Calculated properties

rhombohedral TaNb<sub>2</sub>Au<sub>6</sub> in #166, under an applied pressure of 4 GPa by DFT (r2SCAN) → change in volume -1.884 %